Computed values

NbS2 [P-3m1] / GFN1-xTB (tight binding) / volume of the conventional unit cell (3 atoms) 46.02 Å³
BiAgBa [P-6m2] / PBEsol / volume of the conventional unit cell (Z = 1) 97.28 Å³ / volume per atom 32.43 Å³
BaSrW2O8 [I-4] / optPBE-vdW / volume of the conventional unit cell (24 atoms) 390.3 Å³
Pt [Fm-3m] / SevenNet-l3i5 (machine-learned potential) / volume of the conventional unit cell (4 atoms) 62.90 Å³
Zn2Mg2S3Se [P3m1] / SevenNet-l3i5 (machine-learned potential) / volume of the conventional unit cell (8 atoms) 180.7 Å³
rock-salt yttrium nitride / r²SCAN+rVV10 / volume of the conventional unit cell (Z = 4) 116.6 Å³
OsCeSi [P4/nmm] / r²SCAN / volume of the conventional unit cell (6 atoms) 122.6 Å³ / volume per atom 20.44 Å³
WMoO3 [R3c] / HSEsol+SOC / volume of the conventional unit cell (hexagonal axes) 304.5 Å³ / number of formula units Z 6
Cu2Al [P21/m] / PBEsol / volume of the conventional unit cell (Z = 2) 74.31 Å³
disodium cyanamide (Na2CN2) [C2/m] / HSE06 / volume of the conventional unit cell (10 atoms) 131.4 Å³ / volume per atom 13.14 Å³
Al2InC [P63/mmc] / r²SCAN / volume of the conventional unit cell 118.2 Å³ / number of atoms in the cell 8
W2Si2N5 [P3m1] / PBE / volume of the conventional unit cell (9 atoms) 100.1 Å³ / volume per atom 11.12 Å³
Zr2HfC3 [Immm] / SevenNet-0 (machine-learned potential) / volume of the conventional unit cell (Z = 2) 155.6 Å³
Pt2Ru4NbTa [I4/mmm] / optPBE-vdW / volume of the conventional unit cell 242.7 Å³ / number of formula units Z 2 / volume per atom 15.17 Å³
Zn3HgSTe3 [P3m1] / GAM / volume of the conventional unit cell 244.7 Å³ / number of formula units Z 1 / volume per atom 30.58 Å³
Zn5Pd [P-62m] / LDA / volume of the conventional unit cell 79.80 Å³ / number of formula units Z 1 / volume per atom 13.30 Å³
rock-salt strontium selenide [Fm-3m] / optB88-vdW / volume of the conventional unit cell 245.6 Å³ / number of formula units Z 4
Ti3LiN4 [R-3m] / r²SCAN / volume of the conventional unit cell (hexagonal axes) 229.9 Å³ / number of atoms in the cell 24
Zr2Te [P63/mmc] / r²SCAN / volume of the conventional unit cell (Z = 2) 147.4 Å³
AlB5P5As [Pm] / GFN1-xTB (tight binding) / volume of the conventional unit cell (12 atoms) 163.1 Å³
Cd7S2Se5 [R-3m] / PBEsol / volume of the conventional unit cell (hexagonal axes, Z = 3) 917.4 Å³ / volume per atom 21.84 Å³
ScBN2 [P-6m2] / LDA / volume of the conventional unit cell (Z = 1) 51.49 Å³
MgInAlSeS3 [P1] / PBEsol / volume of the conventional unit cell (Z = 1) 170.3 Å³ / volume per atom 24.32 Å³
4Hc-tantalum diselenide / vdW-DF3-opt2 / volume of the conventional unit cell (12 atoms) 260.3 Å³ / volume per atom 21.69 Å³
hexagonal close-packed lithium metal / LDA / volume of the conventional unit cell (2 atoms) 38.26 Å³
Ni6UGe6 [P6/mmm] / SevenNet-l3i5 (machine-learned potential) / volume of the conventional unit cell (Z = 1) 182.7 Å³ / volume per atom 14.05 Å³
Ni2CaB2 [I4/mmm] / r²SCAN / volume of the conventional unit cell 123.4 Å³ / number of formula units Z 2 / volume per atom 12.34 Å³
HfMnRhFe [P4/nmm] / PBEsol / volume of the conventional unit cell 112.9 Å³ / number of atoms in the cell 8 / volume per atom 14.11 Å³
SnGa4As2Se [I-42m] / r²SCAN0 / volume of the conventional unit cell (16 atoms) 388.5 Å³
PrFeCo4 [P-6m2] / r²SCAN / volume of the conventional unit cell 88.14 Å³ / number of atoms in the cell 6 / volume per atom 14.69 Å³
Ga2AlN3 [P3m1] / MACE-MPA-0+D3(BJ) (machine-learned potential) / volume of the conventional unit cell (6 atoms) 66.44 Å³
Co4Nb3Ge4 [Immm] / r²SCAN / volume of the conventional unit cell (22 atoms) 302.9 Å³